DFT results

compound, space group, functional, vibrational free energy (50 K) [meV/atom], vibrational free energy (100 K) [meV/atom], vibrational free energy (200 K) [meV/atom], vibrational free energy (298 K) [meV/atom], vibrational free energy (600 K) [meV/atom], vibrational free energy (1000 K) [meV/atom]
KZnSb (potassium zinc antimonide), #194, r2SCAN+rVV10, 21, 14, -13, -52, -215, -490
CaBiO3 (calcium bismuth oxide), #146, r2SCAN meta-GGA, 53, 51, 39, 19, -82, -274
Na5Al(PO4)2F2, P-3, r2SCAN meta-GGA, 76, 75, 65, 49, -35, -200
VOF, P21, r2SCAN+U, 66, 65, 58, 44, -37, -199
AgScS2 (silver scandium sulfide), #12, r2SCAN meta-GGA, 34, 29, 8, -23, -159, -399
KBaMnO4 (potassium barium manganese oxide), #62, r2SCAN+U, 55, 52, 37, 12, -100, -305
Ag2In2GeS6, #9, r2SCAN meta-GGA, 33, 28, 6, -26, -167, -413
LaY3S6 (lanthanum yttrium sulfide), #11, r2SCAN meta-GGA, 35, 32, 16, -11, -135, -360
CaY2Te4, P2/m, r2SCAN+rVV10, 21, 14, -12, -51, -212, -486
SrGeTeO6, #149, r2SCAN meta-GGA, 73, 72, 64, 48, -33, -194
ilmenite-type NiMnO3, R-3, r2SCAN+U, 77, 76, 71, 59, -11, -158
KReF8 (potassium rhenium fluoride), #129, r2SCAN meta-GGA, 58, 54, 39, 16, -92, -292